Crystal  Symmetry  Functional  Remark  Ratio of a-axis electrical conductivity to relaxation time at 300 K without doping [×10¹⁸ per Ω m s]  Ratio of a-axis electrical conductivity to relaxation time at 600 K without doping [×10¹⁸ per Ω m s]  Ratio of a-axis electrical conductivity to relaxation time at 900 K without doping [×10¹⁸ per Ω m s]  c-axis electrical conductivity per relaxation time σ/τ of the undoped material at 300 K [×10¹⁸ per Ω m s]  c-axis electrical conductivity per relaxation time σ/τ of the undoped material at 600 K [×10¹⁸ per Ω m s]  c-axis electrical conductivity per relaxation time σ/τ of the undoped material at 900 K [×10¹⁸ per Ω m s]
Ge₃Te₂Se  P3̄m1, no. 164  r2SCAN+SOC  The undoped crystal's own electrons and holes change the coefficient by 10 μV/K or more up to 10¹⁸ per cm³ at 300 K, up to 10¹⁹ at 600 K and up to 10²⁰ at 900 K, and the second set's often at heavier doping and lower temperature too. Those values hang on the gap, and on giving electrons and holes the same relaxation time. r2SCAN usually makes a gap too narrow. HSE06 gives these bands a gap of 0.29 eV  0.65  3.8  11  0.45  3.3  9.7